First-principles data

Crystal & Symmetry & Functional & Remark & Net magnetic moment [μB/formula unit] \\
\hline
FrRuCl$_2$F$_4$ & P$\bar{1}$ & HSE06 & not the ground state & 3.00 \\
Cs2Pa(BO3)2 & R-3m & r2SCAN & - & 0.00 \\
NiFe & P$\bar{6}$m2 & SCAN & - & 3.45 \\
MgMo$_2$O$_4$ & Fd$\bar{3}$m & r2SCANh & - & 0.00 \\